Calculated properties

intermetallic Mg5AuZn4 in No. 123 by r2SCAN -> dip position in the reflection spectrum 470 nm, reflectance at the dip minimum 78 %
gold scandium telluride AuScTe2 in No. 38 by r2SCAN+rVV10 -> dip position in the reflection spectrum 400 nm, reflectance at the dip minimum 42 %
titanium phosphide Ti4P3 in No. 220 by r2SCAN -> dip position in the reflection spectrum 480 nm, reflectance at the dip minimum 40 %
intermetallic Pr6Pd13Cd4 in No. 229 by r2SCAN -> dip position in the reflection spectrum 410 nm, reflectance at the dip minimum 45 %
intermetallic Mg4Ga2Bi in No. 119 by r2SCAN -> dip position in the reflection spectrum 580 nm, reflectance at the dip minimum 61 %
intermetallic Mg3CuAu12 in No. 123 by r2SCAN -> dip position in the reflection spectrum 470 nm, reflectance at the dip minimum 49 %
intermetallic CaCu3In2 in No. 63 by r2SCAN -> dip position in the reflection spectrum 690 nm, reflectance at the dip minimum 64 %
silver magnesium gallium telluride Ag2MgGaTe4 in No. 82 by r2SCAN+rVV10 -> dip position in the reflection spectrum 430 nm, reflectance at the dip minimum 21 %